Calculations on NaCuO2 (Cmcm) with r2SCAN+U yield a conventional cell volume of 363.8 Å³ and a number of atoms in the cell of 32.

Calculations on LiCr$_{2}$AsO$_{6}$ (R3, #146) with r2SCAN+U yield a volume of the unit cell (hexagonal axes, Z = 3) of 278.7 Å³ and a volume per atom of 9.290 Å³.